r2SCAN+U run on FeCu2O4 (space group I41/amd) finished: site moments (Cu) = -0.40 μB, site moments (Fe) = 3.75 μB, site moments (O) = 0.13 μB
r2SCAN+rVV10 run on fibrous red phosphorus (P), neutral lattice vacancy (Va_{P}), P-rich chemical potentials, position 2i, (x, y, z) = (0.04, 0.95, 0.42) finished: formation energy = 1.37 eV
r²SCAN run on RuCo3La2Ge4 (space group P-4m2) finished: bulk modulus = 113 GPa
r2SCAN+rVV10 run on PuPaRb2Se4 (space group P2/m) finished: formation energy = -1.70 eV/atom
GGA-PBEsol run on SnCdCuAgSe3S (space group P1) finished: transverse speed of sound in a polycrystal = 1.781 km/s, elastic Debye temperature = 205.3 K
r2SCAN+rVV10 run on Ca2P2S6 (space group R-3) finished: gap slope with pressure = -51.9 meV/GPa, calculated gap slope with log volume = 1.05 eV, calculated least direct gap slope with log volume = 0.52 eV, hydrostatic bulk modulus = 20.3 GPa
r²SCAN run on BaTiO4 (space group P4bm) finished: formation energy = -2.65 eV/atom
r²SCAN run on Hg3AsS4Cl (space group P63mc) finished: strongest infrared line = 203 cm-1, strongest infrared line's intensity = 682 km/mol, total infrared intensity = 2244 km/mol, highest polar longitudinal frequency = 383 cm-1
r2SCAN+rVV10 and r2SCAN run on TiBa4P4 (space group P-43n) finished: electron Frohlich coupling = 1.60, electron polaron binding = 48 meV, electron polaron mass = 1.3 m_e, hole Frohlich coupling = 1.83, hole polaron binding = 55 meV, hole polaron mass = 1.9 m_e
HSE run on RuMgLaSrO6 (space group Pc) finished: calculated least direct gap = 2.74 eV, calculated band gap with spin-orbit coupling = 2.72 eV
r²SCAN run on HfMn3 (space group P3m1) finished: states at Fermi level with spin-orbit coupling = 0.58 per eV per atom, cohesive energy with spin-orbit coupling = 4.04 eV/atom
SevenNet-l3i5 (machine-learned potential) run on Ru3Cr (11-20) (space group P-6m2), 4.0-Å-thick slab finished: surface energy = 2.36 J/m2
GW (G0W0 from r2SCAN) run on disilver hydrogen phosphate (Ag2HPO4) (space group P3112) finished: calculated least direct gap = 3.76 eV, quasiparticle weight at valence top = 0.77, quasiparticle weight at conduction bottom = 0.82, calculated band gap with spin-orbit coupling = 3.49 eV, calculated least direct gap with spin-orbit coupling = 3.72 eV
PBEsol+DMFT run on PdCoSr6Ba4 (space group Pmmm) finished: largest lasting moment of a d shell in the paramagnet = 0.924 μB, largest instantaneous moment of a d shell = 1.238 μB, mass enhancement of the quasiparticles = 1.523
r2SCAN+rVV10 run on WSe2 (space group P-6m2) finished: distance to the next valence band = 1.33 eV
G0W0 from HSE06 run on hexagonal perovskite Ta4Ba5O15, geometry optimized with r2SCAN finished: calculated least direct gap = 5.40 eV
r²SCAN run on Ti2FeRu2Rh3B2 (space group Pbam) finished: electrons per atom (filled shells, Rh 4d) = 8.2, band centre from the Fermi level (filled shells, Rh 4d) = -3.59 eV, electrons per atom (filled shells, B 2p) = 2.5, band centre from the Fermi level (filled shells, B 2p) = -4.72 eV
r2SCAN+rVV10 run on monolayer MoSSe (S side down) in contact with Ag (111) finished: unrelaxed work of separation = 0.747 J/m², spacing = 2.66 Å, work function of the contact = 4.58 eV, change of vacuum level on adding the sheet = -0.610 eV
r²SCAN run on Nb2V3Fe (space group R-3m) finished: volume = 14.6 Å³/atom
r2SCAN+rVV10 run on GaAsSe3 (010) (space group Cmc21) finished: surface semilocal electron affinity = 4.83 eV, surface semilocal ionisation energy = 5.45 eV
r2SCAN+rVV10 run on La2Hf2O7 (110) covered by LuNiSb (110) finished: work of separation = 0.962 J/m², shortest distance across = 1.99 Å, interface dipole = 1.61 eV
r2SCAN+rVV10 run on C7H16ClN3SSn (space group P-1) finished: field gradient Vzz (Sn) = -36.2 ×10²¹ V/m², field gradient's asymmetry (Sn) = 0.60, field gradient Vzz (S) = 17.3 ×10²¹ V/m², field gradient's asymmetry (S) = 0.83, quadrupole coupling size (S) = 29.0 MHz, highest NQR line (S) = 16.1 MHz
r²SCAN run on Y5Mg4Ru4 (space group I4/m) finished: permittivity at 633 nm (ε1) = -5.8, permittivity at 633 nm (ε2) = 23
r2SCAN+rVV10 run on CdIn4As4S (space group R3m), at 300 K finished: lattice thermal conductivity (a) = 15 W/(m K), lattice thermal conductivity (b) = 15 W/(m K), lattice thermal conductivity (c) = 12 W/(m K)